DFT results

Calculations on YHfN₂ (No. 59) with DFT (r2SCAN) yield a unit cell volume of 103.2 Å³ and a number of formula units Z of 2.

Calculations on Rb₂UO₄ (No. 139) with r²SCAN+rVV10 yield a unit cell volume (14 atoms) of 260.8 Å³ and a volume per atom of 18.63 Å³.

With hybrid DFT (HSE06), we obtain for BaSrSbCl (No. 160) a unit cell volume (hexagonal axes, 12 atoms) of 456.0 Å³ and a volume per atom of 38.00 Å³.

Calculations on La₄MgGe₂ (No. 9) with DFT (r2SCAN) yield a unit cell volume (28 atoms) of 847.6 Å³.

Calculations on Zr₃SnO₈ (No. 215) with DFT (r2SCAN) yield a cell volume of 134.9 Å³, a number of formula units Z of 1 and a volume per atom of 11.24 Å³.

With DFT (r2SCAN), we obtain for U₂TiO₆ (No. 13) a cell volume V of 227.2 Å³ and a number of atoms in the cell of 18.

With DFT-PBE, we obtain for PdAuCu₂Sn₂ (No. 107) a volume of the conventional unit cell (Z = 2) of 215.2 Å³.

With Tersoff (force field), we obtain for alpha-cristobalite SiO2 (P41212) a unit cell volume (12 atoms) of 183.7 Å³.

With r²SCAN+rVV10, we obtain for Cs₂PdI₂Cl₄ (No. 139) a unit-cell volume (Z = 2) of 576.0 Å³ and a volume per atom of 32.00 Å³.

Calculations on Mg2Cd3ZnO6 (C2) with PBEsol+D3(BJ)+U yield a conventional cell volume of 393.7 Å³, a number of atoms in the cell of 24 and a volume per atom of 16.40 Å³.

With DFT (r2SCAN), we obtain for Hf4Ge3 (I-43d) a unit-cell volume (28 atoms) of 532.6 Å³.

Calculations on Sn₃GeO₈ (No. 71) with MACE-MPA-0 (machine-learned potential) yield a unit cell volume (24 atoms) of 284.0 Å³.

With DFT (r2SCAN), we obtain for CuHg₂AlSe₄ (No. 8) a unit cell volume (16 atoms) of 406.3 Å³.

With PET-OMAD-S (machine-learned potential), we obtain for CsGaTe₂ (No. 5) a conventional cell volume of 718.6 Å³ and a number of atoms in the cell of 16.

Calculations on Nd₂Ti₂O₇ (No. 4) with r²SCAN+D3 yield a volume of the unit cell of 540.3 Å³, a number of formula units Z of 4 and a volume per atom of 12.28 Å³.

Calculations on Pb₃SnSe₄ (No. 12) with DFT-PBEsol yield a volume of the unit cell of 446.2 Å³, a number of formula units Z of 2 and a volume per atom of 27.89 Å³.

Calculations on Sr3Al3Si2VO14 (P321) with CHGNet 0.3.0+D3(BJ) (machine-learned potential) yield a conventional cell volume (23 atoms) of 285.6 Å³ and a volume per atom of 12.42 Å³.

With DFT-PBE, we obtain for PdNi3Si2 (P-3m1) a unit cell volume (Z = 1) of 71.41 Å³ and a volume per atom of 11.90 Å³.

Calculations on V₂ZrCo₃ (No. 123) with DFT (r2SCAN) (remark: doubtful) yield a unit-cell volume (6 atoms) of 80.48 Å³.

Calculations on B1 SiC with MACE-MPA-0 (machine-learned potential) yield a unit cell volume (8 atoms) of 68.37 Å³ and a volume per atom of 8.547 Å³.

Calculations on YNiAl₂ (No. 63) with DFT (r2SCAN) yield a volume of the unit cell of 283.5 Å³, a number of formula units Z of 4 and a volume per atom of 17.72 Å³.

With DFT-PBEsol, we obtain for BaZn₂SiSn (No. 107) a unit-cell volume (Z = 2) of 222.8 Å³.

With PET-OMat-S (machine-learned potential), we obtain for LiCuIn₂Te₄ (No. 121) a volume of the conventional unit cell (16 atoms) of 518.4 Å³.

With DFT (r2SCAN), we obtain for Au₃Co₂NiO₆ (No. 12) (remark: not the ground state) a unit cell volume of 266.5 Å³ and a number of atoms in the cell of 24.